Simulation summary

HSE06 hybrid DFT gives Al3 In1 P1 Sb3 (Pmm2, No. 25) a unit-cell volume of 225.0 Å³ and a number of atoms in the cell of 8.
PET-OMat-S (machine-learned potential) gives 2H-LiNbS₂ a unit-cell volume (Z = 2) of 128.4 Å³.